We ran r²SCAN on AlAuY2 in P4/mmm and found that its reflectance dip wavelength is 440 nm and its reflectance R(λ_dip) is 48 %.
We ran r²SCAN on Sc3Ag2Au in P4/mmm and found that its reflectance dip wavelength is 530 nm and its reflectance R(λ_dip) is 28 %.
We ran r²SCAN on AlPt3Y3 in Cmcm and found that its reflectance dip wavelength is 400 nm and its reflectance R(λ_dip) is 32 %.
When Y2TiIr4Ge3 in P-4m2 is calculated with r²SCAN, the reflectance dip wavelength is 610 nm and the reflectance R(λ_dip) is 44 %.